Calculated properties

hieratite (K2SiF6), (110)-oriented surface, 2 F termination above K2SiF2, from the bulk band edges by HSE06 -> surface electron affinity (EA) 0.35 eV
CeCuGa3 intermetallic (I4mm) by r²SCAN -> real part of the dielectric function at 633 nm -1.8, Im(ε) at 633 nm 24
ordered Ba0.5Ca0.5Au (P4/mmm) by r²SCAN -> density of states within about 0.2 eV of the Fermi energy 0.716 states/eV per atom, Drude ħω_p (rms average over x, y and z) 4.795 eV, intraband plasma frequency ωp (E ∥ ab) 4.782 eV, c-axis unscreened plasma energy 4.820 eV, (ρλ)_avg over directions 14.07 10⁻¹⁶ Ω m², basal-plane ρλ 13.83 10⁻¹⁶ Ω m²
IrGa2 (Pnma) by r²SCAN -> 5d orbital population per Ir atom (occupied states) 8.1, band center ε_5d − EF of occupied Ir states -3.14 eV, 4s orbital population per Ga atom (occupied states) 1.0, band center ε_4s − EF of occupied Ga states -7.18 eV, 4p orbital population per Ga atom (occupied states) 2.1, band center ε_4p − EF of occupied Ga states -4.58 eV
Ag3TaSSe3 (R3m), (11-20)-plane biaxial strain: -2% by PBEsol (remark: doubtful: the result may have an error that comes from the set-up or the analysis) -> hole effective mass (harmonic mean over directions) 0.624 m0
TiNb3Mn4 intermetallic (P4/mmm) by r²SCAN -> reflectivity at 450 nm 63 %, reflectivity at 550 nm 64 %, reflectivity at 633 nm 61 %, reflectivity at 650 nm 61 %
Y2SnTe4 (yttrium tin telluride) (C2/m), (001)-oriented surface, 13.5 Å thick layer by HSE06 -> surface electron affinity (EA) 4.31 eV
Fd-3m Ge(100) on I-42d ZnSnAs2(100), fit 3 by r2SCAN+rVV10 with dielectric-dependent hybrid r2SCAN band edges (remark: this method missed its lab check) -> Ev(film) - Ev(substrate) 0.18 eV, Ec(film) - Ec(substrate) 0.17 eV
MnV2O6 (manganese vanadium oxide) (P-31m) by r2SCAN + SOC -> magneto-crystalline anisotropy energy density K_MCA -0.16 MJ/m³, MCA energy -0.092 meV per magnetic atom
beta-LaSc3(BO3)4 (R32), (01-12)-oriented surface, half a layer of O termination above ScB, half a layer of O and O, from the bulk band edges by HSE06 -> surface ionization potential (IP) 7.20 eV
SrPbZn2O2S2 (P3m1) by r²SCAN -> energy above hull (E_hull) 41 meV per atom, cohesion energy 3.96 eV/atom, mass density 5.62 g/cm3, formation energy with SOC -1.529 eV/atom
Pt3PdSi2 (platinum palladium silicide) (C222) by PBEsol -> lattice parameter a 5.572 Å, b-axis length 5.891 Å, c 5.565 Å, mass density 13.60 g/cm3, avg. NN distance rNN 2.458 Å
TlY(CO3)2 (C2/c) by r²SCAN -> volume per atom 13.5 A^3/atom
Tl3PO4 (P6_3) by GW (G0W0@r2SCAN) -> calculated Eg^dir 4.53 eV, quasiparticle weight at the valence band maximum 0.79, Z_CBM 0.83, calculated E_gap with SO coupling 4.25 eV, calculated SOC-corrected minimum direct gap 4.45 eV
MgPd5Au6 intermetallic (Cmmm) by r²SCAN -> enthalpy of formation -0.26 eV/atom
KCaScBr6 (potassium calcium scandium bromide) (P-31c) by r2SCAN+rVV10 shifted to the HSE06 gap -> energy at which direct absorption first reaches 1 per micrometre 4.84 eV, calculated energy difference ΔE (absorption onset minus band gap) 0.02 eV, energy at which direct absorption first reaches 10 per micrometre 4.87 eV, direct-transition absorption coefficient α(589 nm) 0.00 per μm, ideal PCE at 0.5 μm absorber thickness (direct transitions only) 0.0 %